## SrNiPdAs2 (space group I-4m2)
r²SCAN results
width of hyperbolic range: 0.00 eV
mean interband ε2 from 800 to 2500 nm: 16

## Ga$_{4}$PdRhSc$_{2}$ (space group Amm2)
r²SCAN results
width of hyperbolic range: 0.00 eV
mean interband ε2 from 800 to 2500 nm: 27

## La3Cu3Al8 (space group Immm)
r²SCAN results
width of hyperbolic range: 0.00 eV
mean interband ε2 from 800 to 2500 nm: 37

## TaTiSe$_{4}$ (space group P2/m)
r2SCAN+rVV10 results
width of hyperbolic range: 0.27 eV
mean interband ε2 from 800 to 2500 nm: 13

## InPt$_{2}$SrSb (space group P2$_{1}$/m)
r²SCAN results
width of hyperbolic range: 0.00 eV
mean interband ε2 from 800 to 2500 nm: 28

## AlCa (space group Pbcm)
r²SCAN results
width of hyperbolic range: 0.00 eV
mean interband ε2 from 800 to 2500 nm: 38

## HfZrPt (space group P4/mmm)
r²SCAN results
width of hyperbolic range: 0.00 eV
mean interband ε2 from 800 to 2500 nm: 32

## Sn$_{2}$GaMg (space group Cmmm)
r²SCAN results
width of hyperbolic range: 0.00 eV
mean interband ε2 from 800 to 2500 nm: 64

## Y2MgAu2 (space group P4/mbm)
r²SCAN results
width of hyperbolic range: 0.00 eV
mean interband ε2 from 800 to 2500 nm: 35

## Ga$_{2}$Rh$_{3}$Mg (space group P6/mmm)
r²SCAN results
width of hyperbolic range: 0.00 eV
mean interband ε2 from 800 to 2500 nm: 43

## Pd$_{3}$Mg$_{9}$Ca (space group C2/m)
r²SCAN results
width of hyperbolic range: 0.00 eV
mean interband ε2 from 800 to 2500 nm: 46

## Sr2Rh3PtGe4 (space group P-4m2)
r²SCAN results
width of hyperbolic range: 0.00 eV
mean interband ε2 from 800 to 2500 nm: 43

## Ag5Ga4 (space group I4/mmm)
r²SCAN results
width of hyperbolic range: 0.00 eV
mean interband ε2 from 800 to 2500 nm: 65

## IrRh$_{5}$ (space group Amm2)
r²SCAN results
width of hyperbolic range: 0.00 eV
mean interband ε2 from 800 to 2500 nm: 75

## ordered Ta$_{0.5}$Nb$_{2.5}$Pt (space group P$\bar{4}$m2)
r²SCAN results
width of hyperbolic range: 0.00 eV
mean interband ε2 from 800 to 2500 nm: 67

## Ga$_{3}$AgSr (space group I4mm)
r²SCAN results
width of hyperbolic range: 0.00 eV
mean interband ε2 from 800 to 2500 nm: 24